Computed values

Compound	Symmetry	Functional	Result
orthorhombic Ba2Br5	Ibam	SOGGA	conventional cell volume (28 atoms) 862.7 Å³
orthorhombic Hf2NbO8Ti	Cmm2	SevenNet-l3i5 (machine-learned potential)	conventional cell volume (Z = 2) 291.9 Å³
trigonal Cr3N4	P-3m1	r2SCAN	conventional cell volume (Z = 2) 120.3 Å³; volume per atom 8.590 Å³
cubic ordered In0.75Ga0.25	Pm-3m	r2SCAN	conventional cell volume 97.38 Å³; number of atoms in the cell 4; volume per atom 24.34 Å³